zirconium monotelluride (P4/nmm, tetragonal), two-dimensional structure, layer count 1 by r2SCAN+D3(BJ) -> cleavage energy 0.6 J/m²
La₃Hf₂ScGa₆ intermetallic (Cmmm, orthorhombic) by DFT (r2SCAN) (remark: doubtful: the cell and its end members may not have kept one structure) -> formation energy referenced to the P4/mmm phases of LaScGa₂ and LaHfGa₂ 0.686 meV atom⁻¹
half-Heusler HfPdSn, (100)-oriented surface, terminated by a half layer of Pd over HfSn, from the bulk band edges by hybrid DFT (HSE06) -> surface ionization energy 4.3 eV
a-(CaO)₀.₅₈₁(Al₂O₃)₀.₁₆₃(SiO₂)₀.₂₅₆ by r2SCAN+rVV10 (remark: a learned potential made the glass) -> density 2.907 g/cm³, Young's modulus 83.0 GPa, average cation coordination number 5.01, average distance between bonded atoms 2.112 Å, formation energy per atom -3.26 eV atom⁻¹
YB₂C₂ (P4/mbm, tetragonal) by r2SCAN+SOC (remark: The undoped crystal's own electrons and holes change the coefficient by 10 μV/K or more up to 10²¹ per cm³ at 300 K, up to 10²¹ at 600 K and up to 10²¹ at 900 K, and the second set's often at heavier doping and lower temperature too. Those values, of which some even have their sign reversed, hang on the overlap, and on giving electrons and holes the same relaxation time. r2SCAN can close a real gap. HSE06 gives these bands no gap) -> Seebeck coefficient at zero doping and 300 K with 1/τ(E) ∝ DOS(E) -4 μV/K, Seebeck coefficient at zero doping and 600 K with 1/τ(E) ∝ DOS(E) -4 μV/K, Seebeck coefficient at zero doping and 900 K with 1/τ(E) ∝ DOS(E) -2 μV/K
Zr3STe3Se2 (P1) by r2SCAN+D3(BJ) -> formation energy per atom -1.4 eV atom⁻¹
Sc₆ON₂ (C2/m, monoclinic) by hybrid DFT (HSE06) -> calculated band-gap energy 0.0 eV
tin sesquiselenide (Pnma, orthorhombic) by r2SCAN+rVV10 -> calculated direct band gap with SOC 0.91 eV
dipotassium hexafluorotitanate (Fm3̄m, cubic) by hybrid DFT (HSE06) -> calculated minimum direct energy gap 7.331 eV, median optical transition energy E_med 14.11 eV
rhombohedral dibismuth triselenide (R3̄m, rhombohedral), native bismuth interstitial by DD-RSH-CAM (remark: further charges may be stable) -> charge-state transition level (+3/+2) referenced to the VBM 0.68 eV, charge-state transition level (+3/+2) under the CBM 0.01 eV, charge-state transition level (+2/+1) referenced to the VBM 0.69 eV, charge-state transition level (+2/+1) under the CBM 0.00 eV, charge-state transition level (+1/0) referenced to the VBM 0.69 eV, charge-state transition level (+1/0) under the CBM 0.00 eV
Ba₃CrO₆ (barium chromium oxide) (Cmc2₁, orthorhombic) by DFT (r2SCAN) -> shortest Cr–O distance 1.64 Å, shortest Ba–O distance 2.40 Å
Sr₄SnRuO₈ (strontium tin ruthenium oxide) (P4/mmm, tetragonal) by DFT (r2SCAN) -> formation energy per atom -2.5 eV atom⁻¹
Sm₂B₄O₉ (P1̄, triclinic) by DFT (r2SCAN) (remark: 4f levels left out) -> distance to the convex hull 4 meV atom⁻¹, density 5.63 g/cm³
SrRhCu intermetallic (C2/m, monoclinic) by DFT (r2SCAN) -> maximum ρλ over the transport axes 59.3 ×10⁻¹⁶ Ω m², spin polarisation of the current -2 %
Ruddlesden-Popper Ba2PbO4 (I4/mmm), electrons by r2SCAN+SOC -> maximum power factor per unit relaxation time (PF/τ) for Seebeck magnitudes ≥ 100 μV/K at 600 K 7.6 ×10¹⁰ W/(m K² s), maximum power factor per unit relaxation time (PF/τ) for Seebeck magnitudes ≥ 100 μV/K at 900 K 16 ×10¹⁰ W/(m K² s)
La₄NS₃Cl₃ (P6₃mc, hexagonal), calculated at 300 K by DFT (r2SCAN) -> lattice thermal conductivity κL in the a direction 0.77 W/m·K, phonon thermal conductivity along b 0.77 W/m·K, lattice thermal conductivity along the c axis 1.2 W/m·K